DFT results

| formula | symmetry | case | functional | remark | result |
|---|---|---|---|---|---|
| KHg2AuBr8 | P-1 | - | r²SCAN+rVV10 | - | K 3p orbital occupancy per atom 6.0; occupied K 3p band center relative to the valence band maximum -12.15 eV; Hg 5d orbital occupancy per atom 9.9; occupied Hg 5d band center relative to the valence band maximum -5.84 eV; Au 5d orbital occupancy per atom 9.2; occupied Au 5d band center relative to the valence band maximum -3.75 eV |
| Co5SbO8 | C2/c, No. 15 | - | r²SCAN+U | without LO-TO splitting | highest-frequency Γ mode without LO–TO splitting 670 1/cm |
| ZnAl2SnP4 | I-42m, No. 121 | - | r2SCAN | - | elastic shear modulus 47 GPa; Young's modulus (Y) 119 GPa |
| FrNa5As2 | Immm, No. 71 | - | r²SCAN+rVV10 | - | electron DOS mass mde 0.087 m0; CB effective density of states at 300 K 6.4e+17 cm^-3; energy separation to the next conduction band 1.67 eV; valence-band hole effective mass 1.2 m0; hole density-of-states effective mass 3.3 m0; NV (300 K) 1.5e+20 cm^-3 |
| Ti3Zn2Sn | Cmmm | - | r2SCAN | - | absolute local spin moment on Ti including SOC 0.96 μB |
| Sr3LaMn2W2O12 | P1 | - | r²SCAN+U | - | energy above the convex hull 12 meV per atom; volumetric mass density 6.82 g/cm³ |
| (101) Y4ZnAl surface | P4/mmm, No. 123 | 10.1 Å thick film | r2SCAN | - | mean density of states in a window of roughly ±0.2 eV centred on EF 1.217 states/eV per atom |
| K2UOS3 | Immm | - | r²SCAN+rVV10 | - | energy above the convex hull 51 meV per atom; cohesive energy 4.71 eV per atom; volumetric mass density 4.02 g/cm³; formation energy with SOC -1.889 eV per atom |